r2SCAN meta-GGA predicts that orthorhombic Ba2Ir4In13 [Cmc21] has a G-modulus of 38.7 GPa, a modulus of elasticity of 99.6 GPa, a Poisson coefficient of 0.29, a theoretical density of 9.30 g/cc, a bulk modulus under hydrostatic loading of 77.3 GPa and a universal anisotropy index A^U of 0.09.